Mg incorporated on the Pr sublattice (Mg_Pr) in Ho3PrS6 [No. 11] was studied in DD-RSH-CAM (remark: 4f levels left out), where its transition level above valence band (+1/-1) equals 0.80 eV and its transition level below conduction band (+1/-1) equals 1.29 eV.

PdGe2TeS4Se [No. 1] was studied in HSE06+D3(BJ), where its calculated smallest direct gap equals 1.327 eV.

Within r2SCAN+rVV10 with HSE06 band edges, interstitial As in InAsS3 [Cmc21] (remark: further charges may be stable) is found to have a zero phonon line (hole capture at charge -1) of 0.91 eV and a relaxation energy (hole capture at charge -1) of 0.61 eV.

Within TPSS, a neutral P vacancy (site 2 of 2) in KNaMg2P2 [P4mm] (24-atom cell, from the pure elements) (remark: doubtful: it includes the strain energy of another functional's geometry) is found to have a defect formation energy of 3.83 eV.

W6GeSi [No. 51] was studied in r2SCAN, where its shear modulus equals 168 GPa and its Young's modulus equals 420 GPa.

Within r2SCAN, CeOs4P12 [Im-3] is found to have a vibrational free energy (50 K) of 53 meV/atom, a vibrational free energy (100 K) of 52 meV/atom, a vibrational free energy (200 K) of 42 meV/atom, a vibrational free energy (298 K) of 24 meV/atom, a vibrational free energy (600 K) of -71 meV/atom and a vibrational free energy (1000 K) of -254 meV/atom.

TaMnTe3 (2L) was studied in r2SCAN+rVV10 (remark: this method failed a lab check: work of separation), where its work of separation equals 0.326 J/m².

Within HSE03, Ni2MgCa2 [No. 127] is found to have a density of states within about 0.4 eV of the Fermi level of 0.504 states/eV per atom.

Within HSE06+SOC, InP/In0.625Ga0.375As on InP(110) is found to have an electron barrier from the first layer into the second of -0.345 eV, a hole barrier from the first layer into the second of -0.486 eV, a calculated first layer's gap of 1.38 eV and a calculated second layer's gap of 0.553 eV.

Within PBEsol, the Sn2Pb3SeTe4 (100) surface [No. 139] (8.9 Å thin film) is found to have a surface energy of 0.30 J/m².

monoclinic ZrO2 [P21/c] was studied in r2SCAN, where its strongest Raman line equals 467 cm-1, its strongest Raman line percent of area equals 17, its strongest Raman line efficiency equals 150 ×10⁻⁹ per cm per sr, its total Raman efficiency equals 890 ×10⁻⁹ per cm per sr and its mean electronic permittivity equals 4.85. As measured, ZrO2 (phase not stated) has an electronic permittivity of 4.8 (refractive index squared).

Within r2SCAN+D3(BJ)-ATM, SrBa3C8 [No. 5] is found to have a mean electronic relative permittivity of 3.385 and a long-wavelength refractive index (mean over directions) of 1.840.

Tl5Pd3Sr2 [No. 36] was studied in r2SCAN, where its volume equals 24.8 Å³ per atom.

Within r2SCAN, Al4Sr11BaO16F4 [No. 89] is found to have an elastic constant (C11) of 159 GPa, an elastic constant (C12) of 63.4 GPa, an elastic constant (C13) of 65.1 GPa, an elastic constant (C33) of 205 GPa, an elastic constant (C44) of 70.8 GPa and an elastic constant (C66) of 60.2 GPa.

In4BaTe7 [No. 31] was studied in r2SCAN+rVV10, where its energy of formation equals -0.69 eV per atom.

PtCdSr3O6 [No. 167] was studied in r2SCAN, where its distance to the next valence band equals 0.13 eV.

MgSr [No. 51] was studied in AM05, where its volume equals 35.7 Å³ per atom.

Within r2SCAN+U, NiBeGe2O6 [No. 15] is found to have an electrons per atom (filled shells, Ni 3d) of 8.2, a band centre from the valence band top (filled shells, Ni 3d) of -2.36 eV, an electrons per atom (filled shells, Ge 4s) of 0.5, a band centre from the valence band top (filled shells, Ge 4s) of -7.73 eV, an electrons per atom (filled shells, Ge 4p) of 1.0 and a band centre from the valence band top (filled shells, Ge 4p) of -4.55 eV.

Within r2SCAN, IrFeHfSc [No. 216] is found to have a colour CIELAB (L*) of 75, a colour CIELAB (a*) of -1, a colour CIELAB (b*) of 0.00 and a colour CIELAB (C*) of 1.

SnGa2Ba5 [No. 140] was studied in r2SCAN, where its net spin moment (with spin-orbit coupling) equals 1.52 μB per formula unit.

Within r2SCAN, C14 Mg2Lu [No. 194] is found to have a resistivity at 300 K (a) of 24 μΩ cm and a resistivity at 300 K (c) of 27 μΩ cm.

Within optB88-vdW, Hg substituting for Al (site 4 of 4) in InAl2PAs2 [P3m1] (1 in 16) is found to have a calculated widest gap near the Fermi level of 0.812 eV and a calculated gap between filled and empty levels of 0.000 eV.

Sc2SnO [R-3m] was studied in SevenNet-0 (machine-learned potential), where its bulk modulus equals 128 GPa.

Within r2SCAN+SOC, Ag4K2S3 [No. 12] (remark: The undoped crystal's own electrons and holes change the coefficient by 10 μV/K or more up to 10¹⁹ per cm³ at 600 K and up to 10¹⁹ at 900 K, and the second set's often at heavier doping and lower temperature too. Those values hang on the gap, and on giving electrons and holes the same relaxation time. r2SCAN usually makes a gap too narrow. HSE06 gives these bands a gap of 0.88 eV) is found to have a undoped Seebeck coefficient with scattering by density of states (300 K) of -491 μV/K, a undoped Seebeck coefficient with scattering by density of states (600 K) of -257 μV/K and a undoped Seebeck coefficient with scattering by density of states (900 K) of -165 μV/K.